DFT results

Mg3Cd2ZnSe6 (space group P3m1, #156)
functional: MACE-MPA-0+D3(BJ) (machine-learned potential)
min. optical phonon freq. at Γ (imag. as negative): 21.87 cm^-1

Mo2PtS6 (space group C2/m, #12), in the Sn2PtS6 lattice
functional: r²SCAN+rVV10
min. optical phonon freq. at Γ (imag. as negative): 83.62 cm^-1

InGaB2N4 (space group Amm2, #38), [010] axis strained by +3.6%, remaining dimensions unchanged
functional: r²SCAN+D3(BJ)-ATM
min. optical phonon freq. at Γ (imag. as negative): -259.7 cm^-1
mean high-frequency relative permittivity: 6.003
directionally averaged long-wavelength refractive index: 2.450

silicon carbide (space group P-6m2, #187), +1% [11-20] uniaxial strain
functional: rev-vdW-DF2
min. optical phonon freq. at Γ (imag. as negative): 62.49 cm^-1

In7As6Sb (space group R3m, #160)
functional: PBEsol
min. optical phonon freq. at Γ (imag. as negative): 22.39 cm^-1
average κL at 300 K: 9.947 W/mK
κL (⊥ c, 300 K): 10.72 W/mK
c-axis lattice thermal conductivity at 300 K: 8.408 W/mK
direction-averaged lattice contribution to the thermal conductivity at 300 K with every element isotopically pure: 9.971 W/mK

Ga2AlBP4 (space group Amm2, #38), [010] axis strained by -4.5%, remaining dimensions unchanged
functional: r²SCAN+D4
min. optical phonon freq. at Γ (imag. as negative): 81.42 cm^-1

Mo7Pt (space group P4/mmm, #123)
functional: SevenNet-0 (machine-learned potential)
min. optical phonon freq. at Γ (imag. as negative): -74.39 cm^-1

lanthanum(III) selenide (space group P-3m1, #164)
functional: r2SCAN
min. optical phonon freq. at Γ (imag. as negative): 66.17 cm^-1
mean high-frequency relative permittivity: 7.008
directionally averaged long-wavelength refractive index: 2.647
refractive index difference ne − no: -0.034

tin sesquisulfide (space group C2/m, #12)
functional: rVV10
remark: doubtful: it relaxed to a cell whose proportions differ from the given one's by over 8%
min. optical phonon freq. at Γ (imag. as negative): 32.37 cm^-1

SrHgSi (space group P6_3/mmc, #194), +0.8% [0001] uniaxial strain
functional: SOGGA
min. optical phonon freq. at Γ (imag. as negative): 51.00 cm^-1

In2Ga3NAs4 (space group R3m, #160), (0001) in-plane biaxial strain of +2%
functional: PBEsol
min. optical phonon freq. at Γ (imag. as negative): 35.04 cm^-1

CsMg4As3 (space group P4/mmm, #123)
functional: MACE-MPA-0 (machine-learned potential)
min. optical phonon freq. at Γ (imag. as negative): 28.77 cm^-1

AlGaSb2O8 (space group P2, #3), (001) in-plane biaxial strain of +1%
functional: PBEsol
min. optical phonon freq. at Γ (imag. as negative): 165.4 cm^-1
mean high-frequency relative permittivity: 4.497
directionally averaged long-wavelength refractive index: 2.120

SrYScTe4 (space group P2/m)
functional: HSE06
min. optical phonon freq. at Γ (imag. as negative): 47.97 cm^-1

ScInZr2C4 (space group Cmmm, #65)
functional: MACE-MPA-0 (machine-learned potential)
min. optical phonon freq. at Γ (imag. as negative): 86.91 cm^-1

Zn4SSeTe2 (space group Amm2, #38)
functional: PBEsol
min. optical phonon freq. at Γ (imag. as negative): 43.51 cm^-1

CdZn4S3Te2 (space group R3m, #160), under 4 GPa pressure
functional: MACE-MPA-0 (machine-learned potential)
min. optical phonon freq. at Γ (imag. as negative): 20.31 cm^-1

CaCuGa6 (space group P4/mmm)
functional: MACE-MPA-0 (machine-learned potential)
min. optical phonon freq. at Γ (imag. as negative): 35.40 cm^-1

YZr2Al (space group P4/mmm, #123), in the ScZr2Al lattice
functional: SevenNet-l3i5 (machine-learned potential)
min. optical phonon freq. at Γ (imag. as negative): 111.8 cm^-1

Cd6SSe2Te3 (space group Pmm2, #25)
functional: PET-OMAD-S (machine-learned potential)
min. optical phonon freq. at Γ (imag. as negative): 26.01 cm^-1

CaHfN2 (space group I41/amd)
functional: r2SCAN
min. optical phonon freq. at Γ (imag. as negative): -206.2 cm^-1

RbAu3Si (space group R3m, #160)
functional: SevenNet-0 (machine-learned potential)
min. optical phonon freq. at Γ (imag. as negative): 27.19 cm^-1

CoAuBi3 (space group P2_1/m, #11), (001) in-plane biaxial strain of +2%
functional: r2SCAN
min. optical phonon freq. at Γ (imag. as negative): 25.72 cm^-1

BaRh2S6 (space group P-31m, #162)
functional: PBEsol
min. optical phonon freq. at Γ (imag. as negative): -79.94 cm^-1